AgY4Ga3 (space group P4/mmm) by DFT-PBEsol -> volume of the unit cell (8 atoms) 178.4 Å³
TiFe₂P₂ (space group I4/mmm) by DFT (r2SCAN) -> volume of the unit cell (Z = 2) 119.2 Å³
Ta3Al5 (space group Cmmm) by DFT-PBEsol -> volume of the unit cell 256.9 Å³, number of atoms in the cell 16
Ca₂MnO₃ (space group Fddd) by r²SCAN+U -> volume of the unit cell (Z = 16) 1228 Å³